First-principles data

MnCoIr6 [P4/mmm] by DFT-r2SCAN => elastic stiffness C11 560 GPa, elastic stiffness C12 123 GPa, elastic stiffness C13 213 GPa, elastic stiffness C33 480 GPa, elastic stiffness C44 223 GPa, elastic stiffness C66 131 GPa
NaSbTeO₆ [P321] by DFT-HSE06 => calculated electronic band gap 3.32 eV